{"formula": "orthorhombic Sc5MgAg6", "sg": "Immm", "xc": "r2SCAN meta-GGA", "interband ε2 (0.5 eV)": 68, "interband ε2 (0.75 eV)": 23, "interband ε2 (1 eV)": 14, "interband ε2 (1.25 eV)": 9.7, "interband ε2 (1.5 eV)": 7.5, "interband ε2 (2 eV)": 7.7}
{"formula": "rhombohedral Zn8Ga6Al", "sg": "R-3", "xc": "r2SCAN meta-GGA", "interband ε2 (3 eV)": 8.8, "interband ε2 (5 eV)": 1.9}
{"formula": "tetragonal CaLa2SiN", "sg": "P4/mmm", "xc": "r2SCAN meta-GGA", "interband ε2 (3 eV)": 12, "interband ε2 (5 eV)": 8.2}
{"formula": "orthorhombic Ca4GaSi3", "sg": "Pmm2", "xc": "r2SCAN meta-GGA", "interband ε2 (0.5 eV)": 4.8, "interband ε2 (0.75 eV)": 5.1, "interband ε2 (1 eV)": 8.6, "interband ε2 (1.25 eV)": 11, "interband ε2 (1.5 eV)": 9.3, "interband ε2 (2 eV)": 12}
{"formula": "monoclinic Sc6Ge2SbTe3", "sg": "C2/m", "xc": "r2SCAN meta-GGA", "interband ε2 (0.5 eV)": 0.65, "interband ε2 (0.75 eV)": 2.3, "interband ε2 (1 eV)": 7.2, "interband ε2 (1.25 eV)": 12, "interband ε2 (1.5 eV)": 16, "interband ε2 (2 eV)": 13}
{"formula": "trigonal Rh2PtIn3", "sg": "P-3m1", "xc": "r2SCAN meta-GGA", "interband ε2 (3 eV)": 12, "interband ε2 (5 eV)": 8.8}
{"formula": "orthorhombic Mg2Cu4Al3", "sg": "Cmce", "xc": "r2SCAN meta-GGA", "interband ε2 (3 eV)": 13, "interband ε2 (5 eV)": 4.2}
{"formula": "monoclinic Ag4ZnIn2", "sg": "C2/m", "xc": "r2SCAN meta-GGA", "interband ε2 (3 eV)": 8.3, "interband ε2 (5 eV)": 2.6}
{"formula": "tetragonal CoRh2Ir", "sg": "I4/mmm", "xc": "r2SCAN meta-GGA", "interband ε2 (0.5 eV)": 192, "interband ε2 (0.75 eV)": 137, "interband ε2 (1 eV)": 110, "interband ε2 (1.25 eV)": 91, "interband ε2 (1.5 eV)": 65, "interband ε2 (2 eV)": 39}
{"formula": "tetragonal YGa2Al2", "sg": "I4/mmm", "xc": "r2SCAN meta-GGA", "interband ε2 (0.5 eV)": 42, "interband ε2 (0.75 eV)": 34, "interband ε2 (1 eV)": 33, "interband ε2 (1.25 eV)": 37, "interband ε2 (1.5 eV)": 30, "interband ε2 (2 eV)": 24}
{"formula": "orthorhombic CaMgIn2", "sg": "Pnma", "xc": "r2SCAN meta-GGA", "interband ε2 (0.5 eV)": 52, "interband ε2 (0.75 eV)": 35, "interband ε2 (1 eV)": 34, "interband ε2 (1.25 eV)": 42, "interband ε2 (1.5 eV)": 46, "interband ε2 (2 eV)": 33}
{"formula": "tetragonal Nb2PtAl", "sg": "P4/mmm", "xc": "r2SCAN meta-GGA", "interband ε2 (0.5 eV)": 124, "interband ε2 (0.75 eV)": 79, "interband ε2 (1 eV)": 42, "interband ε2 (1.25 eV)": 25, "interband ε2 (1.5 eV)": 23, "interband ε2 (2 eV)": 20}